SnS2 (space group I-42d); PET-MAD-S 1.6 (machine-learned potential); cell volume 338.6 Å³; number of formula units Z 4
cubic RuTe2; r²SCAN+rVV10; cell volume 264.2 Å³; number of formula units Z 4
PtIrBa6 (space group R-3, No. 148); MACE-MPA-0 (machine-learned potential); unit cell volume (hexagonal axes, Z = 3) 1192 Å³
TcTiRa2O6 (space group Amm2, No. 38); r2SCAN; unit cell volume (Z = 2) 272.2 Å³
RuLiSrBaO6 (space group F-43m, No. 216); r2SCAN; cell volume V 498.1 Å³; number of formula units Z 4
AlInCO (space group P6_3mc, No. 186); PBEsol; conventional cell volume 98.40 Å³; number of atoms in the cell 8
B2 CuSc; MACE-MPA-0 (machine-learned potential); cell volume 34.68 Å³; number of formula units Z 1; volume per atom 17.34 Å³
VNa3OS3 (space group Cmc2_1, No. 36); r2SCAN; unit cell volume 672.6 Å³; number of formula units Z 4